NbGa (Cmcm) was studied in DFT (r2SCAN), where its calculated bandgap equals 0.00 eV. Within GW (G0W0 from r²SCAN), Zn4SeS3 (P-43m) is found to have a calculated bandgap of 3.35 eV. Within hybrid DFT (HSE06), Tl2OsCOBr2F3 (P21/c) is found to have a calculated bandgap of 2.27 eV. Within hybrid DFT (HSE06), ScNaK₂F₆ (I4/m, tetragonal) is found to have a calculated bandgap of 9.33 eV.